With B3LYP, we obtain for ordered ZrI2.5Cl0.5 (Amm2) a theoretical smallest direct gap of 1.180 eV.

With PBEsol, we obtain for ordered Cu2NiSi0.5Ge0.5O5 (Cm) (uniaxially strained by +0.75% along [001]) (remark: doubtful: two programs disagree under PBEsol) a net moment of 0.23 μB per atom.

Calculations on InGaY2N4 (R3m) with r²SCAN (remark: without LO-TO splitting) yield a top optical phonon of 661 cm⁻¹.

Calculations on LiH2PO4 (Pna2_1) (T = 300 K) with r²SCAN yield an isochoric heat capacity of 2.14 MJ/(m³ K).

Calculations on CaAu6Zn2 (P6/mmm) with r²SCAN yield an electrons per atom (filled shells, Au 5d) of 9.8, a band centre from the Fermi level (filled shells, Au 5d) of -4.81 eV, an electrons per atom (filled shells, Zn 3d) of 10 and a band centre from the Fermi level (filled shells, Zn 3d) of -7.61 eV.

Calculations on amorphous Ge18Sb26Se56 (at.%) with r²SCAN+rVV10 (remark: a learned potential made the glass) yield a density of 4.93 g/cm³.

With HSE06 with spin–orbit coupling, we obtain for CB electrons in tetradymite-type Bi2Te2Se (R-3m) a Seebeck coefficient at 300 K (doping 1e+18 per cm³) of -324 μV/K, a Seebeck coefficient at 300 K (doping 1e+19 per cm³) of -148 μV/K and a Seebeck coefficient at 300 K (doping 1e+20 per cm³) of -47 μV/K.

With r²SCAN, we obtain for Ag4ZnGa2 (Immm) a quadrupole coupling size (Ga) of 14.2 MHz and a highest NQR line (Ga) of 7.30 MHz.

Calculations on HP3-SiS2 (uniaxially strained by +2.25% along [110]) with HSE06+BSE yield a binding energy of the lowest direct exciton of 0.313 eV, an energy of the lowest bright exciton of 4.120 eV and a refractive index at 589 nm with excitons of 2.485.

Calculations on B2 TiOs (Pm-3m) with r²SCAN yield an interband ε2 (0.5 eV) of 3.5, an interband ε2 (0.75 eV) of 0.91, an interband ε2 (1 eV) of 4.0, an interband ε2 (1.25 eV) of 8.3, an interband ε2 (1.5 eV) of 14 and an interband ε2 (2 eV) of 28.

Calculations on Fe2TiCl8 (C2/m) with r²SCAN+U+rVV10 shifted to the HSE06 gap yield an onset of direct absorption at 10 per μm of 1.82 eV and an efficiency of an ideal solar cell 0.5 μm thick by direct absorption of 19.9 %.

With r²SCAN, we obtain for Nb3Cr3C (Fd-3m) an energy of formation of -0.11 eV per atom.

With r²SCAN, we obtain for Ca9(O2)(OH)16 (C2/m) a volume of 11.4 Å³ per atom.

With HSE06, we obtain for RbBiSTe (R3m) an energy of formation of -0.73 eV per atom.

Calculations on Sc2RuAg3 (P4/mmm) with r²SCAN yield a nearest neighbours (Sc–Ru) of 2.77 Å and a nearest neighbours (Ag–Ag) of 2.83 Å.

With r²SCAN, we obtain for TaCoZn (Cmcm) an absorption of a small sphere in water (400 to 700 nm) of 11 μm²/μm³ and an absorption of a small sphere in water (700 to 1350 nm) of 4.6 μm²/μm³.

Calculations on Mg2ZnBN3 (P6_3/mmc) with r²SCAN yield an energy of formation of -0.86 eV per atom.

With r²SCAN, we obtain for Ta3Mn4Al (P4/mmm) an elastic constant (C11) of 320 GPa, an elastic constant (C12) of 119 GPa, an elastic constant (C13) of 116 GPa, an elastic constant (C33) of 245 GPa, an elastic constant (C44) of 106 GPa and an elastic constant (C66) of 100 GPa.

Calculations on InRuO4 (P2_1/c) (T = 600 K) with r²SCAN yield a lattice thermal conductivity (a) of 5.5 W/(m K), a lattice thermal conductivity (b) of 5.0 W/(m K) and a lattice thermal conductivity (c) of 5.7 W/(m K).

With r²SCAN, we obtain for Rb2KHgF6 (P-1) an energy of formation of -2.34 eV per atom.

Calculations on the N_Sn defect in Sr2Sn (Pnma) with r²SCAN with HSE06 band edges yield a transition level above valence band (+1/0) of 0.34 eV and a transition level below conduction band (+1/0) of 0.26 eV.

Calculations on ordered HgGe0.5Si0.5P2 (I-4) with r²SCAN yield an energy above hull of 4 meV/atom, a cohesive energy of 2.94 eV/atom, a density of 5.97 g/cm³ and a formation energy with spin-orbit coupling of -0.086 eV/atom.

With r²SCAN, we obtain for LiBeP (P4/nmm) a shear modulus of 46 GPa and a Young's modulus of 112 GPa.

Calculations on LiIn5O8 (F-43m) with r²SCAN+rVV10 yield a volume of 13.0 Å³ per atom.

With r²SCAN+rVV10, we obtain for Cs2Rb2OCl2 (I4/mmm) a field gradient Vzz (Cs) of -16.9 ×10²¹ V/m², a field gradient's asymmetry (Cs) of 0.00, a quadrupole coupling size (Cs) of 1.40 MHz, a highest NQR line (Cs) of 0.300 MHz, a field gradient Vzz (Rb) of -19.3 ×10²¹ V/m² and a field gradient's asymmetry (Rb) of 0.24.

Calculations on Th2O(PO4)2 (Cmce) with r²SCAN yield an energy above hull of 9 meV/atom, a cohesive energy of 6.69 eV/atom, a density of 5.15 g/cm³ and a formation energy with spin-orbit coupling of -3.285 eV/atom.

Calculations on Ba5Co5O13Cl (C2/m) with r²SCAN+U yield an electrons per atom (filled shells, O 2p) of 5.1 and a band centre from the valence band top (filled shells, O 2p) of -3.08 eV.

With r²SCAN with spin–orbit coupling, we obtain for TlIO3 (R3m) a valence spin splitting of 85 meV, a valence spin splitting coefficient α of 0.44 eV Å, a conduction spin splitting of 56 meV and a conduction spin splitting coefficient α of 0.71 eV Å.

Calculations on Mg3FeGe2O8 (Pmc2_1) with r²SCAN+U yield a density of 4.31 g/cm³ and an energy above competing phases of 23 meV/atom.

Calculations on Pt2Mo-type MoNi2 (Immm) with LDA yield a density of states within about 0.2 eV of the Fermi level of 0.717 states/eV per atom and a mean Fermi velocity of 3.851 10⁵ m/s.

With r²SCAN with HSE06 band edges, we obtain for the F_S defect in InS (Pnnm) (in the growth limit that most favours this defect) a formation energy with Fermi level in mid gap of 0.32 eV.

With r²SCAN+rVV10, we obtain for Pbcn dimolybdenum carbide (010) on P4_2/mnm zinc fluoride (100) a shortest distance across of 1.99 Å and an interface dipole of -1.51 eV.